Computed values

With PW91, we obtain for cubic Na₂S a CBM effective mass of 0.29 mₑ. With r2SCAN+rVV10, we obtain for Cr₂SeSCl₂ in Pmm2 a CBM effective mass of 0.50 mₑ. Calculations on TaScO₄ in Cmmm with DFT-PBE (remark: doubtful) yield a CBM effective mass of 0.87 mₑ. Calculations on hexagonal GaYO₃ in P6₃cm with DFT (r2SCAN) yield a CBM effective mass of 0.41 mₑ. With PBEsol+D3(BJ), we obtain for GaBPSb in P3m1 (+3% biaxial strain parallel to (0001), zero out-of-plane strain) a CBM effective mass of 0.27 mₑ. With DFT (r2SCAN), we obtain for CdPt3O6 in Cmmm a CBM effective mass of 2.82 mₑ. With r2SCAN+rVV10, we obtain for Sn₄AuCs₃ in Pmmn a CBM effective mass of 0.62 mₑ. With DFT-PBE, we obtain for In5AlP6 in Pm (-2% biaxial strain in the (001) plane) a CBM effective mass of 0.08 mₑ. Calculations on Be2P2Se6 in R-3 with r2SCAN+rVV10 yield a CBM effective mass of 0.48 mₑ. Calculations on zinc blende GaP in F4̄3m ((001) in-plane biaxial strain of +0.8%) with AM05 yield a CBM effective mass of 0.32 mₑ. Measurements on unstrained GaP (zincblende, F-43m) find an electron mass of 0.35 m_e. Calculations on otavite (CdCO₃) in R3̄c with DFT-PBEsol yield a CBM effective mass of 0.58 mₑ. With DFT (r2SCAN), we obtain for defect chalcopyrite Hg₂GeSe₄ in I4̄ a CBM effective mass of 0.12 mₑ.